Simulation summary

According to r2SCAN meta-GGA, the 193Ir Mössbauer spectrum of WRu2Ir (Amm2) has an isomer shift at Ir nuclei with respect to a metallic Ir absorber of 1.04 mm/s.